Computed values

At the r²SCAN level, rock-salt ZrS (Fm-3m) (no spin) shows a ΔEf of -1.57 eV/atom. At the r²SCAN level, tetragonal Al1 Ca2 Hg1 (P4/mmm, no. 123) shows a ΔEf of -0.40 eV/atom. According to HSE06, rhombohedral C2 Li3 N3 O1 (R3m, no. 160) has a ΔEf of -0.79 eV/atom. According to r²SCAN, rhombohedral F1 Ge1 Sr1 (R-3m, no. 166) has a ΔEf of -2.37 eV/atom. At the r2SCAN+D4 level, monoclinic H3 N1 O2 S1 (C2, no. 5) shows a ΔEf of -0.72 eV/atom. At the r²SCAN level, tetragonal B4 Mn5 W1 (P41212, no. 92) shows a ΔEf of -0.33 eV/atom. According to r²SCAN, trigonal Ba1 Li4 Zn4 (P-3m1, no. 164) has a ΔEf of -0.14 eV/atom. According to r²SCAN, orthorhombic C2 Os1 Y1 (Cmcm, no. 63) (no spin) has a ΔEf of -0.22 eV/atom. Experimentally, Cl3 K1 Mn1 (phase not stated) has a formation enthalpy of -223.4 kcal/mol (298 K, solution calorimetry). At the r2SCAN+U+rVV10 level, hexagonal Cl3 K1 Mn1 (P63/mmc, no. 194) shows a ΔEf of -1.88 eV/atom. According to r²SCAN, tetragonal Sn1 Sr1 Tl2 (P4/mmm, no. 123) has a ΔEf of -0.33 eV/atom. According to r2SCAN+D3, C4H10O3Se3 (P1) has a ΔEf of -0.29 eV/atom. According to r²SCAN, GdFeO3-type ErAlO3 has a ΔEf of -3.69 eV/atom. At the r²SCAN level, KBaMn2Bi3 (I4/mmm) shows a ΔEf of -0.55 eV/atom. According to revTPSS, tetragonal C2 Nb1 Ti1 (P4/mmm, no. 123) has a ΔEf of -0.89 eV/atom. At the r2SCAN+rVV10 level, trigonal Ga4 K2 Na6 Ni3 (P-3m1, no. 164) shows a ΔEf of -0.15 eV/atom. According to r²SCAN, HfTiMo (Cmcm) has a ΔEf of -0.03 eV/atom.